cubic Ag₃(SeO₄)F [P-43m, No. 215] by r²SCAN → main component Vzz of the EFG tensor at Ag -0.46 ×10²¹ V/m², EFG asymmetry (Ag) 0.00, main component Vzz of the EFG tensor at Se 0.00 ×10²¹ V/m², main component Vzz of the EFG tensor at O 16.8 ×10²¹ V/m², EFG asymmetry (O) 0.00, modulus of the oxygen nuclear quadrupole coupling e²Qq/h 10.4 MHz
MgSiAs₂(110) [I-42d]/CdGeAs₂(110) [I-42d] stack by HSE06 (remark: this method missed its lab check) → valence band offset of MgSiAs₂ with respect to CdGeAs₂ -0.61 eV, conduction band offset of MgSiAs₂ with respect to CdGeAs₂ 0.68 eV
monoclinic NiCuZn [C2/c, No. 15] by r²SCAN → shear modulus G 58.9 GPa, E 158 GPa, Poisson's ratio (μ) 0.34, mass density 8.96 g cm⁻³, hydrostatic bulk modulus 165 GPa, universal anisotropic index 2.0
orthorhombic Mg₂AgAl [Pmmm, No. 47] by r²SCAN → formation energy per atom -0.07 eV atom⁻¹